DFT results

Q: What does HSEsol give for BaSrIrBiO<sub>6</sub> (P1, no. 1)?
A: The volume is 14.4 Å³ per atom.

Q: What does r2SCAN+U give for Zn2NiTeO6 (C2/c)?
A: The nearest neighbours (Te–O) is 1.90 Å, the nearest neighbours (Zn–O) is 1.94 Å and the nearest neighbours (Ni–O) is 2.05 Å.